DFT (r2SCAN) gives Sn7Ge3 (space group No. 147) a cell volume V of 2522 Å³, a number of formula units Z of 8 and a volume per atom of 31.52 Å³.